Computed values

r²SCAN run on rooseveltite (bismuth arsenate) finished: unit-cell volume = 323.8 Å³, number of atoms in the cell = 24
GGA-PBEsol run on AgAlSe2 (P3m1) finished: unit-cell volume = 83.70 Å³, number of formula units Z = 1
GGA-PBEsol run on MnFe₃B₄ (Pm) finished: unit-cell volume (Z = 1) = 63.21 Å³
GGA-PBEsol run on Sr₂IrPt₃Tl₄ (P-4m2) finished: unit-cell volume (10 atoms) = 233.2 Å³, volume per atom = 23.32 Å³
PET-OMat-S (machine-learned potential) run on LiIn₂AsS₂ (I-4m2) finished: unit-cell volume (Z = 2) = 304.7 Å³
r²SCAN run on Mn₂VO₄ (Imma) finished: unit-cell volume (28 atoms) = 307.7 Å³
MACE-MPA-0 (machine-learned potential) run on RuNiGeSi (Pm) finished: unit-cell volume (8 atoms) = 109.7 Å³
PET-OMAD-S (machine-learned potential) run on PtNiSi₂ (Pmc2₁) finished: unit-cell volume (Z = 2) = 106.6 Å³
r²SCAN run on Hf₃SiO₈ (Immm) (remark: doubtful: two programs disagree under PBEsol) finished: unit-cell volume = 268.6 Å³, number of atoms in the cell = 24
GGA-PBE run on NbMn (Cmmm) finished: unit-cell volume (4 atoms) = 58.50 Å³, volume per atom = 14.63 Å³
HSE06+D3 run on Bi₄As₂Se₃ (P-3m1) finished: unit-cell volume = 250.7 Å³, number of atoms in the cell = 9
rev-vdW-DF2 run on sodium hexatitanate (Na₂Ti₆O₁₃) (C2/m) finished: unit-cell volume = 515.3 Å³, number of atoms in the cell = 42
r²SCAN run on MgZrCu (I4mm) finished: unit-cell volume = 111.1 Å³, number of atoms in the cell = 6, volume per atom = 18.52 Å³
r²SCAN run on CsRbKTe₃ (Amm2) finished: unit-cell volume (Z = 4) = 1168 Å³
GGA-PBEsol run on Cu2AgAu (P2/m) finished: unit-cell volume = 57.35 Å³, number of atoms in the cell = 4
SG4 run on RbAgAu₂Se₂ (C2/m) finished: unit-cell volume = 345.7 Å³, number of formula units Z = 2